Crystal & Symmetry & Theory & Result \\
\hline
Sr$_{3}$Te$_{2}$O$_{9}$ & R-3c, rhombohedral & PET-MAD-S 1.6 (machine-learned potential) & volume of the conventional unit cell (hexagonal axes, Z = 6) 1153 Å³; volume per atom 13.72 Å³ \\
PtMg$_{3}$Y & P2$_{1}$/m, monoclinic & r²SCAN & volume of the conventional unit cell 221.9 Å³; number of formula units Z 2 \\
Bi$_{2}$YLaO$_{4}$Se$_{2}$ & Amm2, orthorhombic & MACE-MPA-0 (machine-learned potential) & volume of the conventional unit cell 387.1 Å³; number of formula units Z 2 \\
Hg$_{2}$GeTe$_{4}$ & Pc, monoclinic & r²SCAN+rVV10 & volume of the conventional unit cell 456.3 Å³; number of formula units Z 2; volume per atom 32.59 Å³ \\
FeBiCaO$_{4}$ & Pnma, orthorhombic & r²SCAN+U & volume of the conventional unit cell 424.2 Å³; number of formula units Z 4 \\
Ti2InS & R3m & GGA-PBEsol & volume of the conventional unit cell (hexagonal axes, Z = 3) 206.6 Å³ \\
AlAgS$_{2}$ & R-3m, rhombohedral & r²SCAN & volume of the conventional unit cell (hexagonal axes) 234.9 Å³; number of formula units Z 3 \\
Cr$_{5}$Mn & Cmmm, orthorhombic & PET-OMat-S (machine-learned potential) & volume of the conventional unit cell (Z = 2) 137.8 Å³ \\
Tb2MgNi2 & P4/mbm & r²SCAN & volume of the conventional unit cell (Z = 2) 200.6 Å³ \\
Li4Sr3P4 & Immm & LAK & volume of the conventional unit cell (Z = 2) 443.7 Å³ \\
Ga$_{2}$In$_{2}$PSbAs$_{2}$ & Pm, monoclinic & HSE & volume of the conventional unit cell (8 atoms) 211.1 Å³ \\
AlGa$_{3}$In$_{2}$Sb$_{6}$ & P3m1, trigonal & GGA-PBE & volume of the conventional unit cell (12 atoms) 384.6 Å³ \\
HfNiS$_{2}$ & P2$_{1}$/m, monoclinic & r²SCAN & volume of the conventional unit cell 135.1 Å³; number of atoms in the cell 8 \\
HfY$_{2}$Mg$_{3}$ & P4/mmm, tetragonal & MACE-MPA-0 (machine-learned potential) & volume of the conventional unit cell (6 atoms) 152.0 Å³; volume per atom 25.34 Å³ \\
Al$_{3}$PtZr$_{2}$ & Cmmm, orthorhombic & PET-OMat-S (machine-learned potential) & volume of the conventional unit cell (Z = 2) 212.7 Å³; volume per atom 17.72 Å³ \\
Ru$_{3}$V$_{2}$Y & P4/mmm, tetragonal & r²SCAN & volume of the conventional unit cell 92.93 Å³; number of atoms in the cell 6 \\
h-ScN & P63/mmc & RPBE & volume of the conventional unit cell 55.38 Å³; number of atoms in the cell 4 \\
Sn$_{2}$Ba$_{3}$ & P4$_{3}$2$_{1}$2, tetragonal & r²SCAN & volume of the conventional unit cell (20 atoms) 802.5 Å³ \\
SnGeSi$_{2}$O$_{8}$ & Pm, monoclinic & r²SCAN & volume of the conventional unit cell (12 atoms) 110.7 Å³ \\
SnCd$_{2}$MgO$_{4}$ & Imm2, orthorhombic & PET-MAD-S 1.6 (machine-learned potential) & volume of the conventional unit cell (Z = 2) 264.2 Å³; volume per atom 16.51 Å³ \\
MgGeN2 & R-3m & WC & volume of the conventional unit cell (hexagonal axes, Z = 3) 117.0 Å³ \\
CuMoZr$_{2}$ & P4/mmm, tetragonal & r²SCAN & volume of the conventional unit cell (4 atoms) 71.95 Å³; volume per atom 17.99 Å³ \\
La$_{2}$GeSiO$_{7}$ & Cm, monoclinic & SevenNet-l3i5 (machine-learned potential) & volume of the conventional unit cell 342.9 Å³; number of formula units Z 2; volume per atom 15.59 Å³ \\
Sc$_{2}$Si & Pnma, orthorhombic & r²SCAN & volume of the conventional unit cell (Z = 4) 235.6 Å³ \\
Al$_{5}$Ni$_{4}$Ru & C2/m, monoclinic & GGA-PBEsol & volume of the conventional unit cell (20 atoms) 241.3 Å³ \\
IrNi$_{2}$Fe & I-4m2, tetragonal & r²SCAN & volume of the conventional unit cell (Z = 2) 95.44 Å³ \\
WMoSe$_{6}$ & Amm2, orthorhombic & GFN1-xTB (tight binding) & volume of the conventional unit cell 366.2 Å³; number of atoms in the cell 16 \\
InGaN2 & P3m1 & GFN1-xTB (tight binding) & volume of the conventional unit cell 119.7 Å³; number of atoms in the cell 8 \\
LaGeP2 & P1 & r²SCAN+rVV10 & volume of the conventional unit cell 1817 Å³; number of atoms in the cell 80 \\
Al$_{5}$N$_{2}$SbP$_{2}$ & Cm, monoclinic & MACE-MPA-0 (machine-learned potential) & volume of the conventional unit cell 338.6 Å³; number of atoms in the cell 20 \\
Ga$_{3}$MgO & Pm-3m, cubic & LDA & volume of the conventional unit cell 83.70 Å³; number of atoms in the cell 5; volume per atom 16.74 Å³ \\
Ti$_{3}$BTe & P2$_{1}$/m, monoclinic & r²SCAN & volume of the conventional unit cell 153.2 Å³; number of atoms in the cell 10 \\